{"formula": "CaBiFeO5", "sg": "P2_1/c", "xc": "r2SCAN+U shifted to the HSE06 gap", "refractive index at long wavelengths": 2.00, "electronic permittivity": 4.00, "refractive index at 589 nm": 2.11, "birefringence at long wavelengths": 0.169, "birefringence at 589 nm": 0.220, "onset of direct absorption at 1 per μm [eV]": 2.68}
{"formula": "KAg2F4", "sg": "C2/c", "xc": "r2SCAN shifted to the HSE06 gap", "refractive index at long wavelengths": 1.94, "electronic permittivity": 3.75, "birefringence at long wavelengths": 0.412, "birefringence at 589 nm": 0.582, "onset of direct absorption at 1 per μm [eV]": 1.72, "calculated onset above band gap [eV]": 0.01}
{"formula": "C12H13CuNO3", "sg": "P-1", "xc": "r2SCAN+rVV10 shifted to the HSE06 gap", "refractive index at long wavelengths": 1.79, "electronic permittivity": 3.21, "refractive index at 589 nm": 1.86, "birefringence at long wavelengths": 0.406, "birefringence at 589 nm": 0.511, "Abbe number": 13}
{"formula": "aluminate sodalite Ca4Al6WO16", "sg": "I-43m", "xc": "r2SCAN shifted to the HSE06 gap", "refractive index at long wavelengths": 1.62, "electronic permittivity": 2.64, "refractive index at 589 nm": 1.64, "Abbe number": 48, "onset of direct absorption at 1 per μm [eV]": 6.26, "calculated onset above band gap [eV]": 0.72}
{"formula": "NaLi2PuCl6", "sg": "R3", "xc": "r2SCAN shifted to the HSE06 gap", "refractive index at long wavelengths": 1.65, "electronic permittivity": 2.73, "refractive index at 589 nm": 1.67, "birefringence at long wavelengths": 0.014, "birefringence at 589 nm": 0.015, "Abbe number": 54}
{"formula": "SbN2F5", "sg": "Immm", "xc": "r2SCAN+rVV10 shifted to the HSE06 gap", "refractive index at long wavelengths": 1.42, "electronic permittivity": 2.02, "refractive index at 589 nm": 1.43, "birefringence at long wavelengths": 0.101, "birefringence at 589 nm": 0.105, "Abbe number": 71}
{"formula": "Ba2CrTaS6", "sg": "R-3m", "xc": "r2SCAN shifted to the HSE06 gap", "refractive index at long wavelengths": 2.97, "electronic permittivity": 8.83, "refractive index at 589 nm": 3.94, "birefringence at long wavelengths": 0.150, "birefringence at 589 nm": 0.382, "onset of direct absorption at 1 per μm [eV]": 1.77}
{"formula": "C3H7N2O4PS", "sg": "P21/c", "xc": "r2SCAN+rVV10 shifted to the HSE06 gap", "refractive index at long wavelengths": 1.66, "electronic permittivity": 2.77, "refractive index at 589 nm": 1.69, "birefringence at long wavelengths": 0.247, "birefringence at 589 nm": 0.276, "Abbe number": 31}
{"formula": "Li2Y2USe6", "sg": "C2/m", "xc": "r2SCAN+rVV10 shifted to the HSE06 gap", "refractive index at long wavelengths": 2.36, "electronic permittivity": 5.58, "refractive index at 589 nm": 2.48, "birefringence at long wavelengths": 0.135, "birefringence at 589 nm": 0.165, "onset of direct absorption at 1 per μm [eV]": 2.86}
{"formula": "antifluorite dimagnesium carbide", "xc": "r2SCAN shifted to the HSE06 gap", "refractive index at long wavelengths": 2.71, "electronic permittivity": 7.32, "refractive index at 589 nm": 2.99, "onset of direct absorption at 1 per μm [eV]": 2.33, "calculated onset above band gap [eV]": 0.94, "onset of direct absorption at 10 per μm [eV]": 3.07}
{"formula": "C32H16Cl2GeN8", "sg": "P-1", "xc": "r2SCAN+rVV10 shifted to the HSE06 gap", "refractive index at long wavelengths": 2.51, "electronic permittivity": 6.29, "birefringence at long wavelengths": 1.262, "birefringence at 589 nm": 1.422, "onset of direct absorption at 1 per μm [eV]": 1.33}
{"formula": "LaAl2AmO6", "sg": "Imm2", "xc": "r2SCAN shifted to the HSE06 gap", "refractive index at long wavelengths": 2.06, "electronic permittivity": 4.24, "refractive index at 589 nm": 2.14, "birefringence at long wavelengths": 0.090, "birefringence at 589 nm": 0.148, "Abbe number": 12}
{"formula": "RhH2Cl6", "sg": "C2/c", "xc": "r2SCAN+rVV10 shifted to the HSE06 gap", "refractive index at long wavelengths": 2.23, "electronic permittivity": 4.99, "refractive index at 589 nm": 2.34, "birefringence at long wavelengths": 0.254, "birefringence at 589 nm": 1.420, "onset of direct absorption at 1 per μm [eV]": 1.28}
{"formula": "Rb2Li2ThTe4", "sg": "C2/m", "xc": "r2SCAN+rVV10 shifted to the HSE06 gap", "refractive index at long wavelengths": 2.40, "electronic permittivity": 5.74, "refractive index at 589 nm": 2.69, "birefringence at long wavelengths": 0.104, "birefringence at 589 nm": 0.137, "onset of direct absorption at 1 per μm [eV]": 2.29}
{"formula": "CeScO3Cl", "sg": "C2/m", "xc": "r2SCAN shifted to the HSE06 gap", "refractive index at long wavelengths": 2.07, "electronic permittivity": 4.28, "refractive index at 589 nm": 2.16, "birefringence at long wavelengths": 0.097, "birefringence at 589 nm": 0.118, "Abbe number": 15}
{"formula": "K5NaH6", "sg": "C2/m", "xc": "r2SCAN shifted to the HSE06 gap", "refractive index at long wavelengths": 1.60, "electronic permittivity": 2.54, "refractive index at 589 nm": 1.64, "birefringence at long wavelengths": 0.002, "birefringence at 589 nm": 0.002, "Abbe number": 18}
{"formula": "BaYAuTe2S", "sg": "Cmcm", "xc": "r2SCAN+rVV10 shifted to the HSE06 gap", "refractive index at long wavelengths": 2.86, "electronic permittivity": 8.20, "refractive index at 589 nm": 3.32, "birefringence at long wavelengths": 0.047, "birefringence at 589 nm": 0.228, "onset of direct absorption at 1 per μm [eV]": 2.05}
{"formula": "Na2LaHoTe4", "sg": "P2/m", "xc": "r2SCAN+rVV10 shifted to the HSE06 gap", "refractive index at long wavelengths": 2.61, "electronic permittivity": 6.80, "refractive index at 589 nm": 2.96, "birefringence at long wavelengths": 0.163, "birefringence at 589 nm": 0.288, "onset of direct absorption at 1 per μm [eV]": 2.69}
{"formula": "FrKH4", "sg": "P1", "xc": "r2SCAN shifted to the HSE06 gap", "refractive index at long wavelengths": 1.65, "electronic permittivity": 2.73, "refractive index at 589 nm": 1.71, "birefringence at long wavelengths": 0.055, "birefringence at 589 nm": 0.063, "Abbe number": 15}
{"formula": "La2CoScO6", "sg": "Fm-3m", "xc": "r2SCAN+U shifted to the HSE06 gap", "refractive index at long wavelengths": 2.22, "electronic permittivity": 4.95, "refractive index at 589 nm": 2.28, "Abbe number": 30, "onset of direct absorption at 1 per μm [eV]": 4.75, "calculated onset above band gap [eV]": 0.55}
{"formula": "Cu3Co3Te2O16", "sg": "P1", "xc": "r2SCAN+U shifted to the HSE06 gap", "refractive index at long wavelengths": 2.91, "electronic permittivity": 8.47, "refractive index at 589 nm": 3.03, "birefringence at long wavelengths": 0.549, "birefringence at 589 nm": 1.275, "onset of direct absorption at 1 per μm [eV]": 1.57}
{"formula": "NiCo(PO4)2", "sg": "P2_1/m", "xc": "r2SCAN+U shifted to the HSE06 gap", "refractive index at long wavelengths": 2.42, "electronic permittivity": 5.84, "refractive index at 589 nm": 2.17, "birefringence at long wavelengths": 0.684, "birefringence at 589 nm": 1.497, "onset of direct absorption at 1 per μm [eV]": 1.65}
{"formula": "LiMnRuO6", "sg": "C2", "xc": "r2SCAN shifted to the HSE06 gap", "refractive index at long wavelengths": 2.91, "electronic permittivity": 8.47, "refractive index at 589 nm": 3.60, "birefringence at long wavelengths": 0.705, "birefringence at 589 nm": 1.401, "onset of direct absorption at 1 per μm [eV]": 1.61}
{"formula": "MnInAlSe4", "sg": "I-4", "xc": "r2SCAN+rVV10 shifted to the HSE06 gap", "refractive index at long wavelengths": 2.43, "electronic permittivity": 5.91, "refractive index at 589 nm": 2.61, "birefringence at long wavelengths": 0.011, "birefringence at 589 nm": 0.020, "onset of direct absorption at 1 per μm [eV]": 2.67}
{"formula": "K2MgHgF6", "sg": "Fm-3m", "xc": "r2SCAN shifted to the HSE06 gap", "refractive index at long wavelengths": 1.48, "electronic permittivity": 2.19, "refractive index at 589 nm": 1.49, "Abbe number": 67, "onset of direct absorption at 1 per μm [eV]": 6.08, "calculated onset above band gap [eV]": 0.93}
{"formula": "PbInMoF6", "sg": "P-31c", "xc": "r2SCAN+U shifted to the HSE06 gap", "refractive index at long wavelengths": 1.81, "electronic permittivity": 3.27, "refractive index at 589 nm": 1.88, "birefringence at long wavelengths": 0.026, "birefringence at 589 nm": 0.014, "Abbe number": 13}
{"formula": "Ca4Bi2Te", "sg": "I-42d", "xc": "r2SCAN+rVV10 shifted to the HSE06 gap", "refractive index at long wavelengths": 3.14, "electronic permittivity": 9.84, "refractive index at 589 nm": 4.46, "birefringence at long wavelengths": 0.022, "birefringence at 589 nm": 0.214, "onset of direct absorption at 1 per μm [eV]": 1.78}
{"formula": "C12H11Cl2MnN5O", "sg": "Cc", "xc": "r2SCAN+rVV10 shifted to the HSE06 gap", "refractive index at long wavelengths": 1.82, "electronic permittivity": 3.29, "refractive index at 589 nm": 1.88, "birefringence at long wavelengths": 0.397, "birefringence at 589 nm": 0.477, "onset of direct absorption at 1 per μm [eV]": 3.06}
{"formula": "C-type iron(III) metaphosphate", "xc": "r2SCAN+U shifted to the HSE06 gap", "refractive index at long wavelengths": 1.67, "electronic permittivity": 2.78, "refractive index at 589 nm": 1.69, "birefringence at long wavelengths": 0.024, "birefringence at 589 nm": 0.026, "Abbe number": 34}
{"formula": "C12H21F2NO3S", "sg": "P21", "xc": "r2SCAN+rVV10 shifted to the HSE06 gap", "refractive index at long wavelengths": 1.58, "electronic permittivity": 2.51, "refractive index at 589 nm": 1.60, "birefringence at long wavelengths": 0.051, "birefringence at 589 nm": 0.057, "Abbe number": 54}
{"formula": "Bi2PdO4", "sg": "P4/ncc", "xc": "r2SCAN shifted to the HSE06 gap", "refractive index at long wavelengths": 2.39, "electronic permittivity": 5.71, "refractive index at 589 nm": 2.53, "birefringence at long wavelengths": 0.002, "birefringence at 589 nm": 0.049, "onset of direct absorption at 1 per μm [eV]": 2.54}
{"formula": "C9H12O3S", "sg": "P2_1", "xc": "r2SCAN+rVV10 shifted to the HSE06 gap", "refractive index at long wavelengths": 1.71, "electronic permittivity": 2.91, "refractive index at 589 nm": 1.74, "birefringence at long wavelengths": 0.145, "birefringence at 589 nm": 0.165, "Abbe number": 30}